| compound | symmetry | functional | result |
|---|---|---|---|
| FrSb(AsO₄)₂ | P3̄, no. 147 | r2SCAN | volume of the unit cell 209.6 Å³; number of formula units Z 1; volume per atom 17.47 Å³ |
| UB (uranium boride) | Cmcm, no. 63 | r2SCAN | volume of the unit cell 210.9 Å³; number of formula units Z 8 |
| ordered In₀.₅Ga₀.₅P₀.₅Sb₀.₅ | Pmm2, no. 25 | PET-OMAD-S (machine-learned potential) | volume of the unit cell (4 atoms) 107.2 Å³ |
| NaInSn3Ge2 | C2 | r2SCAN | volume of the unit cell (14 atoms) 413.6 Å³ |
| LaCo₆Sn₄ intermetallic | P6̄m2, no. 187 | r2SCAN | volume of the unit cell 194.1 Å³; number of formula units Z 1; volume per atom 17.65 Å³ |
| ZrGe₂SiO₈ | Immm, no. 71 | SevenNet-l3i5+D3(BJ) (machine-learned potential) | volume of the unit cell 482.1 Å³; number of formula units Z 4 |
| Rb2PdSe2 | Immm | r2SCAN+rVV10 | volume of the unit cell 288.3 Å³; number of formula units Z 2; volume per atom 28.83 Å³ |
| InGa₆As₃Sb₄ | R3m, no. 160 | PET-OMat-S (machine-learned potential) | volume of the unit cell (hexagonal axes, 42 atoms) 1186 Å³ |
| Ga₄SiGeS₂ | I4̄, no. 82 | GAM | volume of the unit cell 377.6 Å³; number of formula units Z 2 |
| CsRuIrAs₂ (cesium ruthenium iridium arsenide) | Cccm, no. 66 | r2SCAN | volume of the unit cell 486.4 Å³; number of formula units Z 4 |
| SbNb₂BiO₁₀ | Pm, no. 6 | r2SCAN | volume of the unit cell (Z = 1) 195.6 Å³; volume per atom 13.97 Å³ |
| Pt₅Au₄ intermetallic | I4/mmm, no. 139 | r2SCAN+rVV10 | volume of the unit cell 288.4 Å³; number of atoms in the cell 18 |
| Zn(SH)₂ | Fdd2, no. 43 | HSE06 | volume of the unit cell 725.6 Å³; number of formula units Z 8 |
| Eu₂H₃F | P3̄m1, no. 164 | HSE06 | volume of the unit cell (Z = 1) 80.95 Å³ |
| Ti₂ReB₂ (titanium rhenium boride) | P4/mbm, no. 127 | r2SCAN | volume of the unit cell 111.2 Å³; number of atoms in the cell 10 |
| rhombohedral barium titanium oxide | R3m, no. 160 | PET-OMat-S+D3(BJ) (machine-learned potential) | volume of the unit cell (hexagonal axes, Z = 3) 197.2 Å³; volume per atom 13.14 Å³ |
| Cs₃TmS₃ (cesium thulium sulfide) | C2/m, no. 12 | r2SCAN+rVV10 | volume of the unit cell 1091 Å³; number of formula units Z 4 |
| TiO₂ (titania) | Fd3̄m, no. 227 | r2SCAN | volume of the unit cell 587.4 Å³; number of formula units Z 16 |
| hexagonal germanium oxide | - | LDA | volume of the unit cell 115.0 Å³; number of atoms in the cell 9; volume per atom 12.78 Å³ |
| CuZnO₂ (copper zinc oxide) | P4̄m2, no. 115 | SevenNet-0 (machine-learned potential) | volume of the unit cell (4 atoms) 48.41 Å³ |
| BaCa2Al | P4/mmm | LDA | volume of the unit cell (Z = 1) 133.8 Å³ |
| Zr₃SSeTe₄ | P3m1, no. 156 | LDA | volume of the unit cell 234.7 Å³; number of formula units Z 1 |
| Nb₄Co intermetallic | I4/m, no. 87 | PBEsol | volume of the unit cell 160.9 Å³; number of formula units Z 2 |
| Sc₂ON | R3̄m, no. 166 | r2SCAN+rVV10 | volume of the unit cell (hexagonal axes, Z = 3) 133.1 Å³ |
| NiAl₃₁Bi₁₆P₁₆ (nickel aluminum bismuth phosphide) | C2, no. 5 | r2SCAN+rVV10 | volume of the unit cell (Z = 2) 3228 Å³ |
| B7NAs6 | I-4m2 | r2SCAN | volume of the unit cell (28 atoms) 349.8 Å³ |
| Li₂ReN₃ (lithium rhenium nitride) | Cmc2₁, no. 36 | PBE | volume of the unit cell (Z = 4) 302.4 Å³ |
| W₄Mo₃ intermetallic | C2/m, no. 12 | EAM (force field) | volume of the unit cell 222.2 Å³; number of atoms in the cell 14 |
| MnNi2 | I41/amd | MEAM (force field) | volume of the unit cell (Z = 8) 274.1 Å³ |
| C16H13N3O4S2 | P-1 | r2SCAN+rVV10 | volume of the unit cell 764.6 Å³; number of formula units Z 2 |
| La₂PbHfO₆ (lanthanum lead hafnium oxide) | R3̄, no. 148 | PBEsol | volume of the unit cell (hexagonal axes, 30 atoms) 476.8 Å³ |
| A15 Ta₃Sn | - | r2SCAN | volume of the unit cell 148.8 Å³; number of atoms in the cell 8 |